| crystal | space group | system | theory | remark | result |
|---|---|---|---|---|---|
| La3 Np1 O7 | P-1 | - | r²SCAN+U | - | Np-projected spin moment magnitude from a calculation with spin-orbit coupling 1.63 Bohr magnetons; total spin magnetic moment with spin-orbit coupling 1.86 μB per formula unit |
| Na2ZnCl4 | Pnma | (100) surface, ending in Na over 2 Cl, from the bulk band edges | r²SCAN | - | conduction band minimum below the vacuum level 1.86 eV |
| Ba3 La2 Pu1 Te6 | C2/m | - | r²SCAN+rVV10 | - | net magnetization 0.50 μB/atom |
| Sr3Ir4Sn4 | I-43m | - | r²SCAN | - | Tc (μ* = 0.10) 3.5 K; Tc (μ* = 0.16) 1.6 K |
| Ge8 Ni3 Pt5 Si8 | I4/mmm | - | GGA-PBEsol | - | average volume per atom 15.9 A^3/atom |
| h-boron nitride | - | B(N)-V(N) complex | PBE0 | - | E(1+/0) - E_VBM 2.53 eV |
| Ge1 O5 Sr3 | R3m | - | HSE | - | computed band gap 5.23 eV |
| SrMgSe2 | R-3m | at 300 K | r²SCAN+rVV10 | - | phononic part of the thermal conductivity 3.8 W/(m·K); kL (no isotope scattering) 3.9 W/(m·K); lattice thermal conductivity of a polycrystal with 100 nm grains 3.0 W/(m·K); lattice thermal diffusivity (D_lat) 2.4 mm²/s; isochoric heat capacity per unit volume 1.58 MJ/(m³ K); heat-capacity-weighted anharmonic phonon linewidth as a percentage of frequency 2.7 |
| Ir1 Si1 Ta1 | F-43m | - | r²SCAN | - | Ir–Si nearest-neighbor distance 2.56 Å; Ta–Ir nearest-neighbor distance 2.56 Å |
| Ge1 S1 Se1 | Pmm2 | - | HSE | - | computed direct band gap 0.90 eV; computed band-gap energy (incl. SOC) 0.92 eV |
| B3Al4As6P | Imm2 | - | PET-OMAD-S (machine-learned potential) | - | ΔEf -0.11 eV/atom |
| C3H6N10O3 | P1 | pressure: 6 GPa | HSE06+D3(BJ) | doubtful | electron effective mass 4.25 mₑ |
| Cm3CdO4 | R-3m | - | GGA-PBEsol | - | maximum site-projected spin moment 6.244 Bohr magnetons |
| Cd3HgZn2Te6 | Cm | - | r²SCAN+SOC | - | average volume per atom 32.9 A^3/atom |
| Au2ZnGeSe4 | Pmn21 | - | PET-OMAD-S (machine-learned potential) | - | average volume per atom 23.7 A^3/atom |
| Ga1 Ir5 Ti6 | C2/m | - | r²SCAN | - | computed band-gap energy (incl. SOC) 0.00 eV |
| Cu5 Pd1 Sc6 | Cmmm | - | r²SCAN | - | worst-axis ρ0λ 14.0 ×10⁻¹⁶ Ω m² |
| crystalline Mo3AlN4 on amorphous HfSiO4 with 4.5 O/nm² between them | - | - | r²SCAN with HSE06 band edges | a learned potential made the glass; doubtful | p-type SBH 3.594 eV |
| SrNi2Al3 | Cmcm | - | r²SCAN | metallic, and in good metals electrons carry most of the heat | K/G 1.73; compressional wave velocity 5.93 km s⁻¹; shear wave velocity 3.39 km s⁻¹; vm 3.76 km s⁻¹; θD 434 K; minimal lattice thermal conductivity (k_min) 1.1 W/(m·K) |
| O6 Pd1 Sr2 Ti1 | P2_1/c | - | r²SCAN | - | Ti–O nearest-neighbor distance 1.95 Å; Pd–O nearest-neighbor distance 1.99 Å; Sr–O nearest-neighbor distance 2.54 Å |
| As3 Ga7 N3 Sb1 | Imm2 | - | r²SCAN | - | average volume per atom 17.9 A^3/atom |
| Br3 I1 U1 | C2/m | - | r²SCAN+rVV10 | - | U-projected spin moment magnitude from a calculation with spin-orbit coupling 1.84 Bohr magnetons |
| Mg14NiVO16 | P4/mmm | - | r²SCAN+U | - | magnitude of the V quadrupole coupling constant 1.23 MHz; highest pure quadrupole resonance frequency of vanadium 0.264 MHz |
| C24H34CoN2O10 | P-1 | - | r²SCAN+rVV10 | - | ⟨V_Bader⟩(N) 12.6 Å3; ⟨V_Bader⟩(H) 5.6 Å3; ⟨V_Bader⟩(Co) 9.3 Å3; ⟨V_Bader⟩(C) 8.8 Å3; ⟨V_Bader⟩(O) 16.1 Å3 |
| Al1 Cu1 Ge1 S4 | I-4 | Ga(Ge), Δμ at the growth limit of lowest defect ΔHf | r²SCAN with HSE06 band edges | further charges may be stable | E_f(q = 0, EF = E_VBM) 0.87 eV; E_f(q = -1, EF = E_VBM) 1.53 eV |
| Fe3Al2Si4 | Cmcm | (130) surface, no spin | r²SCAN | - | work function φ 4.68 eV |
| La6 P4 Sn1 | Cmcm | - | r²SCAN+rVV10 | - | slope of ln(magnetic moment) vs. ln(volume) 0.84; bulk modulus −V(∂P/∂V) 64.5 GPa |
| Ba1 In4 La1 | P6/mmm | - | MACE-MPA-0 (machine-learned potential) | - | average volume per atom 31.9 A^3/atom |
| Ru5 Ta1 V6 | Immm | - | r²SCAN | - | average volume per atom 13.7 A^3/atom |
| RbBa2PuO6 | P21/c | - | r²SCAN+U | - | energy above the convex hull 0.0 meV/atom; D_calc 6.27 g/cm³ |
| As1 La4 Pt1 Te2 | P2/m | - | r²SCAN+rVV10 | - | ⟨V_Bader⟩(La) 23.5 Å3; ⟨V_Bader⟩(Pt) 36.3 Å3; ⟨V_Bader⟩(As) 35.3 Å3; ⟨V_Bader⟩(Te) 42.3 Å3 |
| germanium diselenide | I4/mcm | - | r²SCAN | - | D(E) averaged from about 0.2 eV below to about 0.2 eV above EF 0.053 states/eV per atom |